Simulation summary

crystal  space group  theory  result
Rb4V2O7  P-3m1  r²SCAN  holes' distance to the next band at their edge 0.07 eV; electrons' least distance to the next band, among the states near their edge 0.01 eV; holes' least distance to the next band, among the states near their edge 0.05 eV; distance from the electrons' edge to the other spin's 0.00 eV; distance from the holes' edge to the other spin's 0.00 eV
Rb2Hg3Se4  Cm  r²SCAN+rVV10  holes' distance to the next band at their edge 0.37 eV; electrons' least distance to the next band, among the states near their edge 0.87 eV; holes' least distance to the next band, among the states near their edge 0.27 eV
KCuMnS2  I-4m2  r²SCAN  holes' distance to the next band at their edge 0.20 eV; electrons' least distance to the next band, among the states near their edge 0.15 eV; holes' least distance to the next band, among the states near their edge 0.07 eV
FeGeSe2  Pc  r²SCAN  holes' distance to the next band at their edge 0.82 eV; electrons' least distance to the next band, among the states near their edge 0.00 eV; holes' least distance to the next band, among the states near their edge 0.54 eV